Simulation summary

With SevenNet-l3i5 (machine-learned potential), we obtain for Au6 Cu1 in No. 123 a cell volume (7 atoms) of 131.9 Å³.
With r²SCAN, we obtain for Al4 Sb1 Te3 in No. 139 a cell volume of 391.7 Å³ and a number of atoms in the cell of 16.